DFT results

chalcopyrite CuBSe2 [I-42d] by DFT (r2SCAN) -> minimum optical phonon frequency ω_min at the Γ point (imaginary modes negative) 77.63 cm-1, lattice thermal conductivity at 300 K, averaged over x, y and z 7.561 W m-1 K-1, lattice thermal conductivity perpendicular to the c axis at 300 K 7.138 W m-1 K-1, c-axis component of the lattice thermal conductivity tensor at 300 K 8.409 W m-1 K-1, isotopically pure lattice thermal conductivity κ_pure at 300 K, averaged over x, y and z 7.813 W m-1 K-1
GaNi7 [Fm-3m, cubic] by DFT (r2SCAN) -> L* 83, a* value 3, CIELAB b* 0.00, C* (CIELAB color) 3
ordered GaInTe2.5Se0.5 [P1, triclinic] by hybrid DFT (HSE06) -> theoretical bandgap energy 1.37 eV
SrCu4Si2 [I4/mcm] by DFT (r2SCAN) -> Bader partial charge averaged over Sr sites 1.33 e, Bader partial charge averaged over Cu sites -0.19 e, Bader partial charge averaged over Si sites -0.29 e
ZnAu2Sc [P4/mmm, tetragonal] by DFT-PBEsol -> volume per atom 17.1 Å^3/atom
GaY4Se3 [Cmcm, orthorhombic] by DFT (r2SCAN) -> B0 80 GPa
matlockite-type strontium fluorochloride [P4/nmm, tetragonal], S substitutional on F by r²SCAN with HSE06 band edges -> charge-state transition level (−1/0) referenced to the VBM 3.27 eV, charge-state transition level (−1/0) under the CBM 4.10 eV
C11H9F2NO2 [P-1] by r²SCAN+rVV10 -> volume per atom 9.3 Å^3/atom
amorphous As45Se55 by r²SCAN+rVV10 (remark: a learned potential made the glass) -> material density 4.424 g/cm3, Young's modulus of elasticity 15.233 GPa, average CN 2.450, avg. bond length 2.438 Å, ΔE_form -0.024 eV/atom
TiRhSi2 [Pnma] by DFT (r2SCAN) -> interband ε2 at 3 eV 18, interband ε2 at 5 eV 11
C2H4AlCl4Cu [Pna21] by r²SCAN+rVV10 -> NN C–H separation 1.09 Å, NN Cu–C separation 2.03 Å, NN Al–Cl separation 2.11 Å
Tb2PrRb3S6 [C2/m, monoclinic] by r²SCAN+rVV10 -> formation energy from the elements -2.15 eV/atom
arsenic triselenide [P-1, triclinic] by r²SCAN+rVV10 -> Bader partial charge averaged over As sites 0.54 e, Bader partial charge averaged over Se sites -0.36 e
NbBi2CaO8 [Cmmm, orthorhombic] by DFT (r2SCAN) -> real part of the dielectric constant at a wavelength of 633 nm 5.3, imaginary part of the dielectric function at 633 nm 0.44
ReTaS3Se [P3m1, trigonal] by SCAN+rVV10 -> formation energy from the elements -0.67 eV/atom
Ga2Ag3Mg [Cmmm, orthorhombic] by DFT (r2SCAN) -> B0 82 GPa
PtS2 [R-3m], electrons by r²SCAN with spin–orbit coupling (remark: The undoped crystal's own electrons and holes change the coefficient by 10 μV/K or more up to 10¹⁸ per cm³ at 900 K, and the second set's often at heavier doping and lower temperature too. Those values hang on the gap, and on giving electrons and holes the same relaxation time. r2SCAN usually makes a gap too narrow. HSE06 gives these bands a gap of 1.77 eV) -> Seebeck coefficient at 300 K and a carrier concentration of 1e+18 cm⁻³ -591 uV/K, Seebeck coefficient at 300 K and a carrier concentration of 1e+19 cm⁻³ -394 uV/K, Seebeck coefficient at 300 K and a carrier concentration of 1e+20 cm⁻³ -208 uV/K, Seebeck coefficient at 300 K and a carrier concentration of 1e+21 cm⁻³ -77 uV/K
ordered CaMg0.5Zn4.5 [R-3m, rhombohedral] by DFT (r2SCAN) -> density of states at the Fermi energy 0.38 per eV per atom
C12H7Br3O [P-1, triclinic] by r²SCAN+rVV10 -> EFG tensor eigenvalue Vzz for O 18.2 ×10²¹ V/m², η of the EFG at O 0.90, O quadrupolar coupling magnitude 11.3 MHz, highest O NQR frequency 3.03 MHz
Fr4AtBr3 [Cmmm] by r²SCAN+rVV10 shifted to the HSE06 gap -> direct absorption onset at α = 1 μm⁻¹ 4.34 eV, theoretical absorption onset energy minus bandgap 0.17 eV, direct absorption onset at α = 10 μm⁻¹ 5.31 eV, α_dir(589 nm) 0.00 per μm, theoretical maximum power conversion efficiency of a 0.5 μm thick solar cell from direct absorption 0.0 %
Ti3C2S [P63/mmc] by r²SCAN+rVV10 -> shear modulus 159 GPa, Young's modulus of elasticity 382 GPa
FeVP [Pnma, orthorhombic] by DFT (r2SCAN) (remark: With all its spins parallel, the crystal lies 7.0 meV per spin above this order in r2SCAN, which is far less than in the model. So its spins don't follow the model, and none of these values can be relied on) -> average local spin moment of vanadium inside atom-centered spheres 0.66 Bohr magnetons
Co2Fe3B3 [I-42m, tetragonal] by DFT (r2SCAN) -> volume per atom 8.8 Å^3/atom
Al3Fe4Ge [P4/mmm, tetragonal] by DFT (r2SCAN) -> average Bader volume per Fe atom 16.0 Å3, average Bader volume per Al atom 7.0 Å3, average Bader volume per Ge atom 13.5 Å3
silver cadmium iodide [I-42m, tetragonal], (100)-plane biaxial strain: +2.4%, cell clamped out of plane by DFT-PBEsol -> minimum optical phonon frequency ω_min at the Γ point (imaginary modes negative) 30.24 cm-1, mean high-frequency relative permittivity 4.865, directionally averaged long-wavelength refractive index 2.206
RhYTe [F-43m, cubic] by r²SCAN with spin–orbit coupling (remark: The undoped crystal's own electrons and holes change the coefficient by 10 μV/K or more up to 10¹⁹ per cm³ at 900 K, and the second set's often at heavier doping and lower temperature too. Those values hang on the gap, and on giving electrons and holes the same relaxation time. r2SCAN usually makes a gap too narrow. HSE06 gives these bands a gap of 0.79 eV) -> intrinsic electron or hole concentration at 300 K 1.1e+14 cm⁻³, intrinsic electron or hole concentration at 600 K 8.9e+16 cm⁻³, intrinsic electron or hole concentration at 900 K 1.4e+18 cm⁻³
BaRhNbO6 [C2] by DFT (r2SCAN) -> net spin moment 0.00 μB/atom
Cu7Zr2 [C2/m, monoclinic] by DFT (r2SCAN) -> width of the hyperbolic frequency range 0.00 eV, average interband ε₂ between 800 and 2500 nm 48
RbTl2CdCl5 [Immm] by r²SCAN+rVV10 -> mh* along c 0.40 m_e, hole effective mass along b 1.1 m_e, m*h,a 6.6 m_e
IrNi3Pd2 [Amm2] by PBEsol+DMFT -> largest paramagnetic-state d-shell local moment at long times 0.649 Bohr magnetons, largest unscreened (instantaneous) d-shell local moment 1.061 Bohr magnetons
Fe3Ni4Si [I4/mmm] by PET-OMat-S (machine-learned potential) -> arithmetic mean of the Voigt and Reuss shear moduli 72.48 GPa, Young's modulus (Voigt–Reuss–Hill average) 191.9 GPa, elastic tensor component C11 218.4 GPa, elastic tensor component C12 154.6 GPa, elastic tensor component C13 155.5 GPa, elastic tensor component C33 274.3 GPa
NiFe2Ti3 [P4/mmm, tetragonal] by DFT (LDA) -> near-Fermi-level density of states (DOS, window half-width ≈ 0.4 eV) 0.929 states/eV per atom